{"compound": "MgAg6Ga8", "space_group": "#148", "method": "r2SCAN", "resistivity times mean free path along worst axis [×10⁻¹⁶ Ω m²]": 20.8}
{"compound": "BaBi2F12", "space_group": "#2", "system": "valence-band holes", "method": "r2SCAN with spin–orbit coupling", "remark": "The holes are so heavy that they may hop rather than move in bands, which the calculation assumes", "Seebeck coefficient at 300 K (doping 1e+18 per cm³) [μV/K]": 854, "Seebeck coefficient at 300 K (doping 1e+19 per cm³) [μV/K]": 655, "Seebeck coefficient at 300 K (doping 1e+20 per cm³) [μV/K]": 457, "Seebeck coefficient at 300 K (doping 1e+21 per cm³) [μV/K]": 259}
{"compound": "monoclinic MoO2(10-1) grown on Ca3V2O8(100)", "method": "r2SCAN+rVV10", "remark": "this method failed a lab check: work of separation", "work of separation [J/m²]": 1.12}
{"compound": "HgIn2SiAs4", "space_group": "#121", "method": "HSE06+D3", "theoretical least direct gap [eV]": 0.71, "theoretical band gap with spin-orbit coupling [eV]": 0.64, "density [g/cm³]": 6.27, "energy above competing phases [meV/atom]": 15}
{"compound": "C23H29O4P", "space_group": "#1", "method": "r2SCAN+rVV10", "energy above hull [meV/atom]": 155, "cohesive energy [eV/atom]": 4.78, "density [g/cm³]": 1.26}
{"compound": "R-3 CaSnF6(01-12) on C2/m As2Te3(100)", "method": "r2SCAN+rVV10 with HSE06 band edges", "valence offset (film less substrate) [eV]": -6.49, "conduction offset (film less substrate) [eV]": 0.81}
{"compound": "Rb4LiCu3F12", "space_group": "#139", "method": "r2SCAN", "distance to the next valence band of its spin [eV]": 0.00}
{"compound": "K2NiF4-type dicalcium silicate", "system": "native oxygen interstitial, defect formation energy minimized over growth conditions", "method": "r2SCAN with HSE06 band edges", "formation energy with Fermi level at valence band top (charge +1) [eV]": 2.20, "formation energy with Fermi level at valence band top (charge 0) [eV]": 2.90, "formation energy with Fermi level at valence band top (charge -1) [eV]": 6.04, "formation energy with Fermi level at valence band top (charge -2) [eV]": 9.19}
{"compound": "AgCd2GaTe4", "space_group": "#121", "method": "PET-OMAD-S (machine-learned potential)", "formation energy [eV per atom]": -0.29}
{"compound": "Hf3Zr3AlSb2", "space_group": "#189", "method": "r2SCAN", "states at the Fermi level per eV per atom of its element (Hf 5d)": 0.39, "states at the Fermi level per eV per atom of its element (Zr 4d)": 0.33, "states at the Fermi level per eV per atom of its element (Al 3p)": 0.052, "states at the Fermi level per eV per atom of its element (Sb 5s)": 0.002, "states at the Fermi level per eV per atom of its element (Sb 5p)": 0.046}
{"compound": "interface of Ge with AlAs0.8125P0.1875, (110) orientation, at the in-plane lattice constant of GaAs", "method": "HSE06 with spin–orbit coupling", "hole barrier from the first layer into the second [eV]": 1.338, "theoretical first layer's gap [eV]": 0.711, "theoretical second layer's gap [eV]": 1.986}
{"compound": "SrSnS2", "space_group": "#14", "method": "r2SCAN with spin–orbit coupling", "undoped Seebeck coefficient (best conducting, 900 K) [μV/K]": -383, "undoped Seebeck coefficient (second, 900 K) [μV/K]": 482, "undoped Seebeck coefficient (third, 900 K) [μV/K]": 229}
{"compound": "BaSr4Fe5O15", "space_group": "#123", "method": "r2SCAN+U", "mean phonon frequency [cm-1]": 276, "Debye temperature of the mean phonon frequency [K]": 529, "widest phonon gap [cm-1]": 0, "zero point energy [meV/atom]": 51.3, "isochoric specific heat at 298 K [J/(g K)]": 0.526}
{"compound": "Sr2MnO4", "space_group": "#14", "method": "r2SCAN+U", "electron density of states mass [m_e]": 4.4, "effective density of conduction states at 300 K [per cm³]": 2.3e+20, "distance to the next conduction band of its spin [eV]": 0.00, "hole mass [m_e]": 19, "hole density of states mass [m_e]": 12, "effective density of valence states at 300 K [per cm³]": 1.1e+21}
{"compound": "Sc4Pt9Al24", "space_group": "#2", "method": "r2SCAN", "mean Bader basin volume (Sc) [Å³]": 12.1, "mean Bader basin volume (Pt) [Å³]": 38.5, "mean Bader basin volume (Al) [Å³]": 8.9}
{"compound": "CsMo3Br3Cl4", "space_group": "P-31c", "method": "r2SCAN+U and r2SCAN+U+rVV10", "electronic permittivity": 3.91, "refractive index": 1.98, "birefringence": 0.013, "reflectance below the gap": 0.108, "electronic polarisability [Å³ per formula unit]": 37.5, "highest polar longitudinal frequency [cm-1]": 363}
{"compound": "Cs10As2S8BrCl3", "space_group": "#8", "method": "HSEsol", "net magnetic moment [μB per atom]": 0.00}
{"compound": "2H-tin disulfide", "space_group": "#164", "system": "iron-for-tin substitution, defect formation energy minimized over growth conditions", "method": "r2SCAN+rVV10 with HSE06 band edges", "remark": "further charges may be stable", "formation energy with Fermi level in mid gap [eV]": 1.17}
{"compound": "La4AsTeSe2", "space_group": "#10", "method": "r2SCAN+rVV10", "unscreened plasma energy of free electrons [eV]": 3.55, "least unscreened plasma energy over polarisations [eV]": 3.08, "lowest plasmon [eV]": 1.71, "width of clear window above plasmon [eV]": 0.00, "sunlight absorbed by an opaque piece [%]": 55, "daylight through a 10 nm film [%]": 71}
{"compound": "vanadium oxyhydroxide (VO(OH))", "space_group": "#31", "method": "r2SCAN", "theoretical band gap [eV]": 0.00}
{"compound": "magnesium dititanate (MgTi2O5)", "space_group": "#36", "method": "r2SCAN", "highest phonon frequency [cm-1]": 888, "highest longitudinal phonon frequency at gamma [cm-1]": 888, "mean phonon frequency [cm-1]": 397, "Debye temperature of the mean phonon frequency [K]": 762, "widest phonon gap [cm-1]": 20, "zero point energy [meV/atom]": 73.9}
{"compound": "Mo2PtRh", "space_group": "#65", "method": "LDA", "density of states within about 0.2 eV of the Fermi level [states/eV per atom]": 0.733, "mean Fermi velocity [10⁵ m/s]": 4.710}
{"compound": "VWMn2", "space_group": "P4/mmm", "method": "r2SCAN", "absorption of a small sphere in water (400 to 700 nm) [μm²/μm³]": 10, "absorption of a small sphere in water (700 to 1350 nm) [μm²/μm³]": 5.2}
{"compound": "NaPmS2", "space_group": "#166", "method": "r2SCAN", "field gradient Vzz (Na) [×10²¹ V/m²]": -0.044, "field gradient's asymmetry (Na)": 0.00, "quadrupole coupling size (Na) [MHz]": 0.110, "highest NQR line (Na) [MHz]": 0.055, "field gradient Vzz (S) [×10²¹ V/m²]": -0.044, "field gradient's asymmetry (S)": 0.00}
{"compound": "Sr2Pd6ZnAs", "space_group": "#12", "method": "r2SCAN", "unscreened plasma energy of free electrons [eV]": 2.68, "least unscreened plasma energy over polarisations [eV]": 1.88, "lowest plasmon [eV]": 9.53, "sunlight absorbed by an opaque piece [%]": 47, "daylight through a 10 nm film [%]": 26, "width of hyperbolic range [eV]": 0.00}
{"compound": "FePd4Au", "space_group": "#47", "system": "ferromagnetic alignment", "method": "WC", "largest spin moment on one atom [μB]": 3.217}
{"compound": "SnAs", "space_group": "I4mm", "system": "119Sn Mössbauer spectrum", "method": "r2SCAN+rVV10", "isomer shift against CaSnO3 or SnO2 (Sn) [mm/s]": 2.46, "quadrupole splitting (Sn) [mm/s]": 0.30, "field gradient Vzz (Sn) [×10²¹ V/m²]": -3.62, "field gradient's asymmetry (Sn)": 0.00}
{"compound": "Rb2As2P", "space_group": "Fmmm", "method": "r2SCAN+rVV10", "electron density of states mass [m_e]": 1.1, "effective density of conduction states at 300 K [per cm³]": 2.9e+19, "distance to the next conduction band [eV]": 0.27, "hole mass [m_e]": 0.68, "hole density of states mass [m_e]": 0.71, "effective density of valence states at 300 K [per cm³]": 1.5e+19}
{"compound": "Sr2AuSb", "space_group": "#225", "method": "HSE06 with spin–orbit coupling", "undoped Seebeck coefficient with scattering by density of states (600 K) [μV/K]": 171, "undoped Seebeck coefficient with scattering by density of states (900 K) [μV/K]": 192}
{"compound": "rock-salt ScN", "space_group": "Fm-3m", "system": "interstitial Sc", "method": "r2SCAN with HSE06 band edges", "remark": "further charges may be stable", "transition level above valence band (+3/+2) [eV]": 0.91, "transition level below conduction band (+3/+2) [eV]": 0.01, "transition level above valence band (+2/+1) [eV]": 0.91, "transition level below conduction band (+2/+1) [eV]": 0.01, "transition level above valence band (+1/0) [eV]": 0.92, "transition level below conduction band (+1/0) [eV]": 0.00}
{"compound": "CaPd4O8", "space_group": "#166", "system": "under biaxial strain of -1.5% in the (0001) plane", "method": "PBEsol+DMFT", "largest lasting moment of a d shell in the paramagnet [μB]": 1.584, "largest instantaneous moment of a d shell [μB]": 1.689}
{"compound": "zinc-blende SiGe", "space_group": "F-43m", "system": "P on Si's site next to interstitial F, an ordered alloy", "method": "HSE06", "remark": "P_Si–F_i(+2) can rearrange into a lower defect", "net spin moment (charge +2) [μB]": 0}